Calculated properties

At the DFT-PBEsol level, NiWZr2 [P4/mmm] shows an elastic stiffness c13 of 115.6 GPa, an elastic stiffness c33 of 212.5 GPa, an elastic stiffness c44 of 51.40 GPa, a Poisson's ratio (Hill) of 0.357, an aggregate compressional wave velocity V_P of 4.671 km/s and a polycrystalline transverse sound velocity of 2.202 km/s.